DFT results

trigonal Cd2 S2 Sn1 Te1 in P3m1 / SCAN / DOS within ~0.2 eV of EF 0.090 states/eV per atom
V2Se in P4/nmm, on the lattice of Ta2Se / HSE06+D3(BJ) / DOS within ~0.2 eV of EF 0.630 states/eV per atom
tetragonal Ru1 Sc1 Zn2 in I4/mmm, in the YRuZn2 lattice / rev-vdW-DF2 / DOS within ~0.2 eV of EF 0.465 states/eV per atom / mean Fermi velocity ⟨vF⟩ 5.289 10⁵ m/s
orthorhombic As2 Cr1 V1 in Pmc21 / optB86b-vdW / DOS within ~0.2 eV of EF 0.811 states/eV per atom
cubic Cu1 In1 Pd1 Ta1 in F-43m / HSE06 hybrid DFT / DOS within ~0.2 eV of EF 0.373 states/eV per atom / mean Fermi velocity ⟨vF⟩ 5.822 10⁵ m/s
hexagonal Pb1 Pd1 Yb1(10-10) surface in P-62m, 20.3 Å thick film / r2SCAN meta-GGA (remark: doubtful) / DOS within ~0.2 eV of EF 3.375 states/eV per atom
Nb3 Ru5 Ti2, thin film exposing the (100) face, ~13 Å thick ({211} of the parent cubic lattice), outermost Ru replaced by Co / HISS / DOS within ~0.2 eV of EF 0.377 states/eV per atom
Lu4GeAsSe2 in P2/m / r2SCAN meta-GGA / DOS within ~0.2 eV of EF 0.203 states/eV per atom
tetragonal As1 Tl1 in P4/nmm / rVV10 (remark: doubtful) / DOS within ~0.2 eV of EF 0.423 states/eV per atom
ZrVB4 in P6/mmm, on the lattice of TaVB4 / OFR2 / DOS within ~0.2 eV of EF 0.289 states/eV per atom
NiAg2CuO4 in P2/m, -1% biaxial strain in the (001) plane / r2SCAN meta-GGA / DOS within ~0.2 eV of EF 0.279 states/eV per atom / spin polarization near EF 7.95 % / maximum local spin moment 0.870 μB / strain energy per atom 2.258 meV/atom / mean in-plane stress (negative in compression) -2.884 GPa
tetragonal Mn1 P1 Pd5 in P4/mmm / r2SCAN meta-GGA / DOS within ~0.2 eV of EF 0.254 states/eV per atom / spin polarization near EF 39.30 % / maximum local spin moment 4.186 μB
WTiS2Se2 in P-6m2 / rVV10 / DOS within ~0.2 eV of EF 0.196 states/eV per atom / G_Hill 24.16 GPa / aggregate Young's modulus Y (VRH) 62.26 GPa / elastic tensor component C11 152.4 GPa / elastic tensor component C12 54.04 GPa / elastic tensor component C13 12.32 GPa
Pb2Sn2MgS5 in R3m, at 4 GPa / DFT (PBEsol) / DOS within ~0.2 eV of EF 0.042 states/eV per atom
MoMnFeAl in P4mm, +1.2% biaxial strain in the (100) plane / r2SCAN meta-GGA / DOS within ~0.2 eV of EF 0.394 states/eV per atom / mean Fermi velocity ⟨vF⟩ 2.706 10⁵ m/s / strain energy per atom 4.787 meV/atom / mean in-plane stress (negative in compression) 5.133 GPa
tetragonal Ag4 Cu1 La5(101) surface in P4/mmm, 3.6 Å thick film / vdW-DF-cx / DOS within ~0.2 eV of EF 1.470 states/eV per atom
trigonal C1 Nb2 Se2 in P-3m1 / vdW-DF-C09 / DOS within ~0.2 eV of EF 0.203 states/eV per atom
orthorhombic Se1 Sn1 Te1 Zn1 in Amm2 / rVV10 / DOS within ~0.2 eV of EF 0.459 states/eV per atom / mean Fermi velocity ⟨vF⟩ 6.104 10⁵ m/s
tetragonal Ni2 Re1 Ti3 in P4/mmm, under uniaxial strain of +3% in the [100] direction / DFT (PBEsol) / DOS within ~0.2 eV of EF 1.086 states/eV per atom / strain energy per atom 6.571 meV/atom / uniaxial stress (+ tensile, − compressive) 5.015 GPa
cubic C1 In1 Lu3 in Pm-3m, under biaxial strain of +0.8% in the (110) plane / DFT (PBEsol) / DOS within ~0.2 eV of EF 0.139 states/eV per atom / strain energy per atom 1.649 meV/atom / mean in-plane stress (negative in compression) 1.703 GPa
PtCuS2 in Pmna / r2SCAN meta-GGA / DOS within ~0.2 eV of EF 0.299 states/eV per atom
trigonal In6 Sn1 Sr2 in P-3m1 / HSE06 hybrid DFT (remark: doubtful) / DOS within ~0.2 eV of EF 0.406 states/eV per atom
MgSc2Ni in P4/mmm / HSE03+SOC / DOS within ~0.2 eV of EF 0.611 states/eV per atom / mean Fermi velocity ⟨vF⟩ 5.030 10⁵ m/s
tetragonal Al1 La1 Zn3 in I4mm, under uniaxial strain of +1.6% in the [110] direction / DFT-LDA / DOS within ~0.2 eV of EF 0.445 states/eV per atom / strain energy per atom 1.397 meV/atom / uniaxial stress (+ tensile, − compressive) 1.487 GPa
TiCuAl4 in P4/mmm / MGGAC / DOS within ~0.2 eV of EF 0.538 states/eV per atom
Sb2B2P3As in P3m1 / DFT (PBEsol) / DOS within ~0.2 eV of EF 0.236 states/eV per atom / G_Hill 32.30 GPa / aggregate Young's modulus Y (VRH) 84.67 GPa / elastic tensor component C11 209.3 GPa / elastic tensor component C12 73.29 GPa / elastic tensor component C13 6.07 GPa
rhombohedral Co1 Cu3 Ni1 in R3m / r²SCAN+rVV10 / DOS within ~0.2 eV of EF 0.552 states/eV per atom / spin polarization near EF -40.84 % / maximum local spin moment 1.927 μB
La4Y4Sc in I4/mmm / OFR2 / DOS within ~0.2 eV of EF 1.755 states/eV per atom
tetragonal Co1 Ga1 Ni1 Ti1 in I-4m2, pressure: 4 GPa / DFT-LDA / DOS within ~0.2 eV of EF 0.677 states/eV per atom / mean Fermi velocity ⟨vF⟩ 1.773 10⁵ m/s
MgCd3Ga5 in Fmm2, +3.6% shear strain between [100] and [001] / DFT (PBEsol) / DOS within ~0.2 eV of EF 0.360 states/eV per atom / strain energy per atom 1.164 meV/atom / shear component of the stress tensor 0.592 GPa
monoclinic Mo1 Se1 Te5 Ti2 in Cm / r²SCAN+rVV10 / DOS within ~0.2 eV of EF 0.810 states/eV per atom
rhombohedral Co3 Ge1 Ru1 Si3 in R3, ε_biax = -3% in the (0001) plane, all other strains zero / r2SCAN meta-GGA / DOS within ~0.2 eV of EF 0.327 states/eV per atom / spin polarization near EF -65.07 % / maximum local spin moment 0.386 μB